{"compound": "Ba1 Cl4 Cs1 Tl1", "space_group": "I4/mmm", "method": "r²SCAN", "net magnetic moment [μB/formula unit]": 0.00}
{"compound": "Cu2 Ga1 In1 O4", "space_group": "P-3m1", "method": "r2SCANh", "total magnetic moment per formula unit [μB]": 0.00}
{"compound": "Y2MnS4", "space_group": "Fd-3m", "method": "HSE06", "remark": "other calculations of this phase find no net moment", "magnetic moment [μB per formula unit]": 5.00}
{"compound": "Mn1 O3 Sr2", "space_group": "Immm", "method": "PBE", "magnetic moment [μB per formula unit]": 3.46}
{"compound": "Ag8 Cd4 Re1 S4 Se12 Sn3", "space_group": "Cm", "method": "r2SCAN+rVV10", "total spin moment [μB/formula unit]": 0.00}
{"compound": "Co1 Cu3 Ni3", "space_group": "I4mm", "method": "r²SCAN", "remark": "another spin order may be lower", "total magnetization per formula unit [Bohr magnetons]": 3.70}
{"compound": "Sc5Ge2", "space_group": "P-1", "method": "r²SCAN", "total magnetic moment [μB per formula unit]": 0.00}
{"compound": "F6 O8 Rb1", "space_group": "P-1", "method": "r2SCAN+rVV10", "total spin moment per formula unit [μB]": 0.00}
{"compound": "Co3 Sc2 Si1", "space_group": "R-3m", "method": "PBE", "magnetic moment [μB per formula unit]": 0.00}
{"compound": "Pd2PtB", "space_group": "C2/c", "method": "r²SCAN", "total magnetic moment [μB per formula unit]": 0.00}
{"compound": "Au1 Mn2 Zn1", "space_group": "Fm-3m", "method": "r²SCAN", "magnetic moment per formula unit [μB]": 0.00}
{"compound": "Cu2ZnGeTe2Se2", "space_group": "C2", "method": "HSE06", "total magnetic moment [μB per formula unit]": 0.00}
{"compound": "CrV(BO3)2", "space_group": "R-3", "method": "r2SCAN+U", "magnetic moment [μB per formula unit]": 5.0}
{"compound": "Cu1 F5 Pd1", "space_group": "P1", "method": "r2SCAN+U+rVV10", "total magnetization [μB per formula unit]": 0.00}
{"compound": "Fe1 K1 O2", "space_group": "Pbca", "method": "BLYP", "remark": "in its own antiferromagnetic order", "total spin moment per formula unit [μB]": 0.00}
{"compound": "TaRuCoGa", "space_group": "P-42m", "method": "SOGGA", "remark": "another spin order may be lower", "total magnetic moment [μB per formula unit]": 0.80}
{"compound": "C1 Zr2", "space_group": "P4_2/mnm", "method": "r²SCAN", "net moment [μB/formula unit]": 0.00}
{"compound": "Ni1 Pt1 Sn1", "space_group": "P6_3/mmc", "method": "r²SCAN", "magnetic moment per formula unit [μB]": 0.00}
{"compound": "Y2SnSbTe3", "space_group": "R3m", "method": "vdW-DF-cx", "total magnetization per formula unit [Bohr magnetons]": 0.00}
{"compound": "MoSi2-type Ti2Pd", "method": "r²SCAN", "net magnetic moment [μB per formula unit]": 0.00}
{"compound": "Hf1 S8 Ta1 V2", "space_group": "P2/m", "method": "HSE06+D3(BJ)", "remark": "another spin order may be lower", "total magnetization [μB per formula unit]": 3.0}
{"compound": "Pd1 Ru6 Sn4", "space_group": "P3m1", "method": "vdW-DF2", "remark": "another spin order may be lower", "total spin moment [μB/formula unit]": 2.48}
{"compound": "Ca1 Fe1 Si2", "space_group": "Cmcm", "method": "PBEsol", "total spin moment [μB per formula unit]": 0.00}
{"compound": "CrZr2NbN4", "space_group": "I-4m2", "method": "r²SCAN", "remark": "another spin order may be lower", "total magnetic moment [μB/formula unit]": 3.33}